Computed values

Ta₅Nb₂ in R3̄m, No. 166 by r²SCAN → unit cell volume (hexagonal axes, Z = 3) 379.3 Å³
Ag₅Co₆Ir in Cmmm, No. 65 by GGA-PBEsol → unit cell volume (24 atoms) 323.0 Å³